Calculated properties

- AlSb: RPBE unit cell volume (8 atoms) 246.7 Å³
- Hg3MnTe4 (P-43m, No. 215): r2SCAN+rVV10 unit cell volume (8 atoms) 270.0 Å³
- Zr3Pt4As4 (I-42m, No. 121): DFT-PBEsol unit cell volume 449.2 Å³, number of atoms in the cell 22
- La2Ag3SnSe6 (C2/m, No. 12): r2SCAN+rVV10 cell volume (Z = 2) 592.1 Å³
- Mg2Cd2STe3 (Pmm2, No. 25): r2SCAN+D4+SOC unit cell volume 249.3 Å³, number of formula units Z 1
- CuIn (R-3m, No. 166): DFT-PBE unit cell volume (hexagonal axes) 110.8 Å³, number of atoms in the cell 6
- Pa2SnO6 (P-31m, No. 162): r2SCAN+rVV10 volume of the unit cell 146.5 Å³, number of formula units Z 1
- K3Sb (P6_3/mmc, No. 194): DFT (LDA) unit cell volume (Z = 2) 309.7 Å³